Calculated properties

GaAsO4 [Cmmm, No. 65] | r²SCAN | unit cell volume: 114.5 Å³ | number of atoms in the cell: 12 | volume per atom: 9.540 Å³
Mo2TiHfSi4 [C2/m, No. 12] | PBEsol | unit cell volume: 241.1 Å³ | number of formula units Z: 2
VFe2S3 [P21/m, No. 11] | r2SCAN+rVV10 | unit cell volume: 212.9 Å³ | number of formula units Z: 2
WV2O8 [P2, No. 3] | PET-OMat-S (machine-learned potential) | unit cell volume (11 atoms): 146.0 Å³
ZnGeO2 [Cmc21, No. 36] | PBE | unit cell volume: 196.2 Å³ | number of formula units Z: 4
ZnBiRbTe3 [Cmcm, No. 63] | HSE06 | unit cell volume: 866.9 Å³ | number of formula units Z: 4 | volume per atom: 36.12 Å³
AgAlSiSe4 [I-4] | r²SCAN | unit cell volume (14 atoms): 346.1 Å³
γ-Ni | r²SCAN | unit cell volume (4 atoms): 42.03 Å³ | volume per atom: 10.51 Å³
PbCdAu6 [Pmm2, No. 25] | PET-OMat-S (machine-learned potential) (remark: doubtful: it relaxed to a cell whose proportions differ from the given one's by over 8%) | unit cell volume: 160.6 Å³ | number of atoms in the cell: 8
OsTa5B4 [P4/m, No. 83] | PBE | unit cell volume: 123.3 Å³ | number of formula units Z: 1 | volume per atom: 12.33 Å³
B82 InNi2 | MACE-MPA-0 (machine-learned potential) | unit cell volume (6 atoms): 84.74 Å³
Al2GaPdIr2Ta3 [Amm2, No. 38] | r²SCAN | unit cell volume (Z = 2): 281.1 Å³